{"compound": "ZnPt2S3", "space_group": "I-4m2, #119", "method": "HSE", "unit cell volume [Å³]": 229.0, "number of atoms in the cell": 12, "volume per atom [Å³]": 19.08}
{"compound": "zirconium (Zr)", "space_group": "Fm-3m, #225", "method": "PET-OMAD-S (machine-learned potential)", "unit cell volume (4 atoms) [Å³]": 88.85}
{"compound": "In5P2Sb3", "space_group": "Imm2, #44", "method": "LDA", "unit cell volume [Å³]": 602.2, "number of formula units Z": 2, "volume per atom [Å³]": 30.11}
{"compound": "IrNiSi2", "space_group": "Pm", "method": "GGA-PBEsol", "unit cell volume [Å³]": 210.3, "number of formula units Z": 4}
{"compound": "ordered TiIn0.5Al0.5", "space_group": "P4/mmm, #123", "method": "vdW-DF2", "unit cell volume [Å³]": 74.31, "number of atoms in the cell": 4, "volume per atom [Å³]": 18.58}
{"compound": "strontium metaniobate (SrNb2O6)", "space_group": "C222_1, #20", "method": "r²SCAN", "unit cell volume [Å³]": 945.4, "number of atoms in the cell": 72}
{"compound": "Li2HPS4", "space_group": "P1, #1", "method": "SG4", "unit cell volume (Z = 1) [Å³]": 145.2}
{"compound": "Y5B", "space_group": "R-3m, #166", "method": "r²SCAN", "unit cell volume (hexagonal axes) [Å³]": 997.9, "number of formula units Z": 6}
{"compound": "Pb8Ti8O23", "space_group": "Pm, #6", "method": "r²SCAN+U", "unit cell volume [Å³]": 520.3, "number of atoms in the cell": 39, "volume per atom [Å³]": 13.34}
{"compound": "SrMgCu2Zn2", "space_group": "P-3m1, #164", "method": "GGA-PBEsol", "unit cell volume [Å³]": 113.3, "number of formula units Z": 1}
{"compound": "PdGeSe4", "space_group": "P2/m, #10", "method": "vdW-DF-cx", "unit cell volume (6 atoms) [Å³]": 133.2}
{"compound": "C14 ZrOs2", "method": "PET-MAD-S 1.6 (machine-learned potential)", "unit cell volume (12 atoms) [Å³]": 201.1, "volume per atom [Å³]": 16.76}
{"compound": "Co2Ni3Pt5Cu6", "space_group": "P1, #1", "method": "r²SCAN", "unit cell volume [Å³]": 202.5, "number of atoms in the cell": 16}
{"compound": "A15 Mo3Pt", "method": "GGA-PBEsol", "unit cell volume [Å³]": 121.7, "number of atoms in the cell": 8}
{"compound": "I3F", "space_group": "Cmc2_1, #36", "method": "rVV10", "unit cell volume [Å³]": 568.1, "number of atoms in the cell": 16}
{"compound": "ScW2Re2C4", "space_group": "P3m1, #156", "method": "r²SCAN", "unit cell volume [Å³]": 99.18, "number of formula units Z": 1}
{"compound": "Sc2Mg", "space_group": "Cmcm, #63", "method": "r²SCAN", "unit cell volume [Å³]": 287.5, "number of atoms in the cell": 12}
{"compound": "Ca2LaInS4", "space_group": "P2/m", "method": "rev-vdW-DF2", "unit cell volume [Å³]": 201.4, "number of atoms in the cell": 8}
{"compound": "Ga4TeSe3", "space_group": "P63mc", "method": "r²SCAN+D4", "unit cell volume [Å³]": 417.6, "number of formula units Z": 2}
{"compound": "YLaSi2O7", "space_group": "C2, #5", "method": "MACE-MPA-0 (machine-learned potential)", "unit cell volume [Å³]": 310.1, "number of formula units Z": 2}
{"compound": "Fe3Ni5", "space_group": "Pmm2, #25", "method": "GGA-PBE", "unit cell volume (8 atoms) [Å³]": 89.71}
{"compound": "Mn2AuAl", "space_group": "Pmmm", "method": "GGA-PBEsol", "unit cell volume (4 atoms) [Å³]": 56.25}
{"compound": "Au2HgSiS2Se2", "space_group": "Fmm2", "method": "PBEsol+D3", "unit cell volume [Å³]": 729.3, "number of formula units Z": 4}
{"compound": "InGa7Se7S", "space_group": "P3m1, #156", "method": "rev-vdW-DF2", "unit cell volume [Å³]": 402.2, "number of atoms in the cell": 16}
{"compound": "Al3VC2P2", "space_group": "P-3m1, #164", "method": "HSEsol", "unit cell volume (Z = 2) [Å³]": 185.6}
{"compound": "AlTiCN", "space_group": "P4/mmm", "method": "PET-OMat-S (machine-learned potential)", "unit cell volume [Å³]": 38.40, "number of formula units Z": 1}
{"compound": "Ba2MnPd3As4", "space_group": "P-4m2, #115", "method": "r²SCAN", "unit cell volume [Å³]": 213.9, "number of formula units Z": 1, "volume per atom [Å³]": 21.39}
{"compound": "Ti2NbC2", "space_group": "R-3m", "method": "r²SCAN", "unit cell volume (hexagonal axes, Z = 3) [Å³]": 186.8, "volume per atom [Å³]": 12.45}
{"compound": "C16H13N3O", "space_group": "Pc, #7", "method": "r²SCAN+rVV10", "unit cell volume [Å³]": 601.9, "number of formula units Z": 2}
{"compound": "Ga6Se5S", "space_group": "Cm, #8", "method": "r²SCAN+D3(BJ)", "unit cell volume [Å³]": 578.9, "number of atoms in the cell": 24, "volume per atom [Å³]": 24.12}
{"compound": "Ag5Cu", "space_group": "P-3m1, #164", "method": "HSE", "unit cell volume [Å³]": 101.0, "number of atoms in the cell": 6, "volume per atom [Å³]": 16.84}
{"compound": "tetragonal zirconia", "method": "rigid-ion Morse (force field)", "remark": "doubtful", "unit cell volume [Å³]": 66.03, "number of formula units Z": 2}